- Au₂K₈OSe [Cmmm]: r2SCAN energy above the convex hull 80 meV per atom, atomisation energy per atom 2.24 eV atom⁻¹, DOS at the Fermi level 0.28 per eV per atom, bare Sommerfeld coefficient 8.0 mJ/(mol K²), density 2.67 g/cm^3, formation enthalpy with spin-orbit coupling -0.643 eV atom⁻¹
- Rb₂H₃PO₈Se [Pc]: r2SCAN vibrational entropy at 50 K 51 J/(mol K), vibrational entropy at 100 K 125 J/(mol K), vibrational entropy at 200 K 234 J/(mol K), vibrational entropy at 298 K 316 J/(mol K), vibrational entropy at 600 K 501 J/(mol K), vibrational entropy at 1000 K 664 J/(mol K)
- Pt₆MoNb [P6̄m2]: PBEsol+DMFT electronic specific heat coefficient Cel/T 12.208 mJ/(mol K²)
- Ni2PdF6 [P-31m]: r2SCAN+U vibrational entropy at 50 K 12.6 J/(mol K), vibrational entropy at 100 K 50.4 J/(mol K), vibrational entropy at 200 K 136.8 J/(mol K), vibrational entropy at 298 K 207.0 J/(mol K), vibrational entropy at 600 K 350.1 J/(mol K), vibrational entropy at 1000 K 461.7 J/(mol K)
- Fe₁₀O₁₁ [P1̄]: r2SCAN+U vibrational entropy at 50 K 17 J/(mol K), vibrational entropy at 100 K 92 J/(mol K), vibrational entropy at 200 K 279 J/(mol K), vibrational entropy at 298 K 437 J/(mol K), vibrational entropy at 600 K 766 J/(mol K), vibrational entropy at 1000 K 1027 J/(mol K)
- BeGeN₂ [Pna2₁]: r2SCAN, quasi-harmonic to first order, at constant pressure, with the electrons' part, if any heat capacity at constant pressure at 300 K (r2SCAN) 58.8 J/(mol K)
- WV₂S₄Te₂ [P3m1]: PBEsol+DMFT electronic specific heat coefficient Cel/T 30.303 mJ/(mol K²)
- orthorhombic Fe3B [Pnma]: r2SCAN vibrational entropy at 50 K 2.8 J/(mol K), vibrational entropy at 100 K 18.0 J/(mol K), vibrational entropy at 200 K 54.8 J/(mol K), vibrational entropy at 298 K 85.2 J/(mol K), vibrational entropy at 600 K 147.6 J/(mol K), vibrational entropy at 1000 K 197.2 J/(mol K)
- Ta₃Hf₂LiP₆ [P6₃/mcm]: r2SCAN, harmonic first phonon bandgap edge ratio f_upper/f_lower from r2SCAN (1 when no gap exists) 1.55, zero-point energy (r2SCAN) 44.1 meV per atom, vibrational entropy S_vib at 298 K (r2SCAN) 337 J/(mol K)
- AgMg₄Sr [Pmma]: r2SCAN energy above the convex hull 17 meV per atom, atomisation energy per atom 2.05 eV atom⁻¹, DOS at the Fermi level 0.48 per eV per atom, bare Sommerfeld coefficient 6.72 mJ/(mol K²), density 3.11 g/cm^3
- CuMoHf₂ [Fm3̄m]: PET-OMAD-S (machine-learned potential) lowest optical-branch frequency at the BZ center (negative for an imaginary mode) 144.4 cm⁻¹, isotropically averaged linear thermal expansion coefficient (TEC) at 300 K 8.610 ppm/°C, thermodynamic Grüneisen parameter γth at 300 K 1.627, Cp at 300 K 97.24 J/(mol K), S at 298.15 K 149.32 J/(mol K)
- Zn₄Ca₃P₂ [P6̄2m]: r2SCAN energy above the convex hull 73 meV per atom, atomisation energy per atom 2.83 eV atom⁻¹, DOS at the Fermi level 0.15 per eV per atom, bare Sommerfeld coefficient 3.24 mJ/(mol K²), density 4.25 g/cm^3
- Mn₅B₂ [C2/c], +2% strain applied along the [010] axis: PBEsol+DMFT electronic specific heat coefficient Cel/T 37.401 mJ/(mol K²)
- Y₂SrSe₃ [P3̄m1]: r2SCAN+rVV10 energy above the convex hull 8 meV per atom, atomisation energy per atom 5.27 eV atom⁻¹, DOS at the Fermi level 0.34 per eV per atom, bare Sommerfeld coefficient 4.86 mJ/(mol K²), density 5.45 g/cm^3
- L10 CoPt [P4/mmm], +2.4% uniaxial strain along [110], other dimensions held: PBEsol+DMFT electronic specific heat coefficient Cel/T 52.46 mJ/(mol K²)
- Pd4Ag3Zn2 [C2/m]: r2SCAN energy above the convex hull 93 meV per atom, atomisation energy per atom 3.36 eV atom⁻¹, DOS at the Fermi level 0.30 per eV per atom, bare Sommerfeld coefficient 6.30 mJ/(mol K²), density 10.6 g/cm^3
- TiSCl [C2/m]: PBEsol+DMFT electronic specific heat coefficient Cel/T 9.306 mJ/(mol K²)
- TaV5 [P63/mmc]: r2SCAN energy above the convex hull 65 meV per atom, atomisation energy per atom 5.22 eV atom⁻¹, DOS at the Fermi level 1.11 per eV per atom, bare Sommerfeld coefficient 15.78 mJ/(mol K²), density 8.45 g/cm^3, formation enthalpy with spin-orbit coupling -0.006 eV atom⁻¹
- Ni₄Co [R3̄m], -1.2% strain applied along the [0001] axis: PBEsol+DMFT electronic specific heat coefficient Cel/T 76.25 mJ/(mol K²)
- Zn₈Rh₃Ca₃ [Immm]: r2SCAN energy above the convex hull 70 meV per atom, atomisation energy per atom 2.84 eV atom⁻¹, DOS at the Fermi level 0.39 per eV per atom, bare Sommerfeld coefficient 13.0 mJ/(mol K²), density 6.31 g/cm^3
- TiAl₂Br₈ [C2/c]: r2SCAN+U+rVV10 vibrational entropy at 50 K 92 J/(mol K), vibrational entropy at 100 K 202 J/(mol K), vibrational entropy at 200 K 352 J/(mol K), vibrational entropy at 298 K 451 J/(mol K), vibrational entropy at 600 K 635 J/(mol K), vibrational entropy at 1000 K 773 J/(mol K)
- Pt₃RuSr₈ [Pm3̄m]: PBEsol+DMFT electronic specific heat coefficient Cel/T 23.52 mJ/(mol K²)
- ilmenite-type MgGeO3 [R-3]: r2SCAN, quasi-harmonic to first order, at constant pressure, with the electrons' part, if any heat capacity at constant pressure at 300 K (r2SCAN) 89.0 J/(mol K)
- TiCoGa [P-62m]: r2SCAN energy above the convex hull 47 meV per atom, atomisation energy per atom 4.55 eV atom⁻¹, DOS at the Fermi level 0.51 per eV per atom, bare Sommerfeld coefficient 3.57 mJ/(mol K²), density 7.27 g/cm^3